compound; symmetry; method; result; experiment
Ba3Ge2B6O16; #2; DFT (r2SCAN); "me* at 9° from a 0.60 m_e; electron mass 7° off the ab-plane normal 0.66 m_e; electron effective mass me* (7° off the b-axis) 0.78 m_e"; -
SrGe3Cl8; #8; r2SCAN+rVV10; "effective electron mass in the b direction 0.30 m_e; electron mass 9° off the ab-plane normal 4.7 m_e; me* at 9° from a 25 m_e"; -
CaNiSbO(PO4)2; Pnma; r2SCAN+U; "effective electron mass in the b direction 0.67 m_e; electron mass parallel to the c-axis 18 m_e"; -
CsLa3CBr6; #12; r2SCAN+rVV10; "electron effective mass m* parallel to the reciprocal axis a* 1.5 m_e; electron mass parallel to the c-axis 4.2 m_e; effective electron mass in the b direction 17 m_e"; -
C20H20I3N4O2Re; #2; r2SCAN+rVV10; "electron m* at 12° relative to [1−11] 4.4 m_e; electron m* at 19° relative to [110] 23 m_e; electron m* at 8° relative to [011] 31 m_e"; -
C7H5MgNO5; #14; r2SCAN+rVV10; "electron effective mass along a 5.2 m_e; effective electron mass in the b direction 8.3 m_e; effective electron mass along c* 12 m_e"; -
RaLaZnRuO6; Cm; DFT (r2SCAN); "electron mass 26° off the ab-plane normal 4.2 m_e; effective electron mass in the b direction 7.7 m_e; electron m* at 6° relative to [10−1] 8.6 m_e"; -
NaTlCa2Cl6; #146; r2SCAN+rVV10; "ab-plane effective electron mass 1.3 m_e; electron mass parallel to the c-axis 0.65 m_e"; -
Li3BiO(OH)4·2H2O; #2; r2SCAN+rVV10; "electron mass 17° off the ab-plane normal 0.83 m_e; me* at 15° from a 2.0 m_e; electron effective mass m* along a direction tilted 5° from the reciprocal axis b* 9.7 m_e"; -
titanium dioxide; #60; DFT (r2SCAN); "effective electron mass in the b direction 0.90 m_e; electron effective mass along a 2.4 m_e; electron mass parallel to the c-axis 11 m_e"; TiO2 (anatase, I41/amd): electron mass 1 m_e (smallest effective mass, slightly oxygen-deficient)
LiCaTa2O6F; Imma; DFT (r2SCAN); "electron effective mass along a 0.66 m_e; electron mass parallel to the c-axis 0.80 m_e; effective electron mass in the b direction 1.5 m_e"; -
NdCoH6; #166; DFT (r2SCAN); "ab-plane effective electron mass 0.66 m_e; electron mass parallel to the c-axis 0.69 m_e"; -
K3CeSb2O6; P-3m1; r2SCAN+U; "ab-plane effective electron mass 0.85 m_e; electron mass parallel to the c-axis 2.2 m_e"; -
C8H12BrN3O3S; #4; r2SCAN+rVV10; "electron effective mass along a 1.7 m_e; effective electron mass along c* 24 m_e"; -
CaIr2As2; #154; DFT (r2SCAN); "ab-plane effective electron mass 0.98 m_e; electron mass parallel to the c-axis 0.53 m_e"; -
Tl2MgSnO6; R3; DFT (r2SCAN); "ab-plane effective electron mass 0.21 m_e; electron mass parallel to the c-axis 0.23 m_e"; -
Bi2Cu2ZrO4S2; #139; DFT (r2SCAN); "ab-plane effective electron mass 0.24 m_e; electron mass parallel to the c-axis 0.57 m_e"; -
CsGeICl2; Cm; r2SCAN+rVV10; "electron mass parallel to the c-axis 0.052 m_e; effective electron mass in the b direction 1.6 m_e; electron effective mass along a 1.6 m_e"; -
HgMnGa4S8; #81; DFT (r2SCAN); "ab-plane effective electron mass 0.28 m_e; electron mass parallel to the c-axis 0.32 m_e"; -
K3CuH4; #59; DFT (r2SCAN); "effective electron mass in the b direction 0.69 m_e; electron mass parallel to the c-axis 0.71 m_e; electron effective mass along a 0.79 m_e"; -
Sr2CaAsCl3; #123; r2SCAN+rVV10; "ab-plane effective electron mass 0.56 m_e; electron mass parallel to the c-axis 0.49 m_e"; -
K3InPu2O9; #164; DFT (r2SCAN); "ab-plane effective electron mass 18 m_e; electron mass parallel to the c-axis 6.8 m_e"; -
ZnCo3F8; #21; r2SCAN+U; "electron mass parallel to the c-axis 6.9 m_e; effective electron mass in the b direction 7.0 m_e; electron effective mass along a 8.6 m_e"; -
Mg9Si5; R32; DFT (r2SCAN); "ab-plane effective electron mass 0.44 m_e; electron mass parallel to the c-axis 0.28 m_e"; -